Mg₃ZnSe₄ [No. 166], pressure: 5 GPa; DFT (PBEsol); volume: 19 Å³/atom